{"compound": "C8H22I6N2", "space_group": "P-1", "method": "r2SCAN+rVV10", "bulk modulus [GPa]": 12}
{"compound": "Ir(001)/Sr-terminated SrHfO3(101) (orthorhombic perovskite type) interface", "method": "r2SCAN+rVV10", "remark": "this method failed a lab check: a work of adhesion's change between two substrates", "work of separation [J/m²]": 1.47, "work of adhesion (at most twice the metal's surface energy) [J/m²]": 1.47, "contact angle [degrees]": 126}
{"compound": "MgYSi2", "space_group": "Pnma", "method": "r²SCAN", "colour CIELAB (L*)": 75, "colour CIELAB (a*)": 1, "colour CIELAB (b*)": 0.00, "colour CIELAB (C*)": 1}
{"compound": "LaKF4", "space_group": "Pnma", "method": "HSE06", "calculated least direct gap [eV]": 9.41}
{"compound": "BiAgSCl2", "space_group": "Cmcm", "system": "n-type carriers", "method": "r2SCAN+SOC", "remark": "The undoped crystal's own electrons and holes change the coefficient by 10 μV/K or more up to 10¹⁸ per cm³ at 900 K, and the second set's often at heavier doping and lower temperature too. Those values hang on the gap, and on giving electrons and holes the same relaxation time. r2SCAN usually makes a gap too narrow. HSE06 gives these bands a gap of 1.55 eV", "highest power factor over relaxation time (300 K) [×10¹⁰ W/(m K² s)]": 6.9, "highest power factor over relaxation time (600 K) [×10¹⁰ W/(m K² s)]": 14, "highest power factor over relaxation time (900 K) [×10¹⁰ W/(m K² s)]": 20}
{"compound": "Ba2V3PF24", "space_group": "R3m", "method": "HSE06", "formation energy [eV/atom]": -3.10}
{"compound": "SnGe6Si", "space_group": "R3", "system": "neutral Ge_Sn, 32-atom cell", "method": "GGA-PBEsol", "density of states within about 0.4 eV of the Fermi level [states/eV per atom]": 0.190}
{"compound": "SrTeO4", "space_group": "P2/c", "method": "r²SCAN", "energy above hull [meV/atom]": 69, "cohesive energy [eV/atom]": 4.46, "density [g/cm³]": 5.29, "formation energy with spin-orbit coupling [eV/atom]": -1.882}
{"compound": "C8H5N5", "space_group": "P-1", "method": "r2SCAN+rVV10", "elastic constant (C24) [GPa]": -2.8, "elastic constant (C25) [GPa]": 0.0, "elastic constant (C26) [GPa]": -6.3, "elastic constant (C34) [GPa]": -1.9, "elastic constant (C35) [GPa]": 0.0, "elastic constant (C36) [GPa]": 2.5}
{"compound": "orthorhombic LiTiO5P", "method": "r2SCAN shifted to the HSE06 gap", "refractive index at long wavelengths": 1.85, "electronic permittivity": 3.42, "refractive index at 589 nm": 1.88, "birefringence at long wavelengths": 0.172, "birefringence at 589 nm": 0.188, "Abbe number": 34}
{"compound": "Sr2InSn", "space_group": "P21/m", "method": "r²SCAN", "formation energy [eV/atom]": -0.71}
{"compound": "TiGeTe4", "space_group": "Cmc2_1", "method": "r2SCAN+SOC", "remark": "The undoped crystal's own electrons and holes change the coefficient by 10 μV/K or more up to 10¹⁸ per cm³ at 300 K, up to 10¹⁹ at 600 K and up to 10²⁰ at 900 K, and the second set's often at heavier doping and lower temperature too. Those values hang on the gap, and on giving electrons and holes the same relaxation time. r2SCAN usually makes a gap too narrow", "undoped conductivity over relaxation time (300 K) [×10¹⁸ per Ω m s]": 0.014, "undoped conductivity over relaxation time (600 K) [×10¹⁸ per Ω m s]": 0.42, "undoped conductivity over relaxation time (900 K) [×10¹⁸ per Ω m s]": 1.7}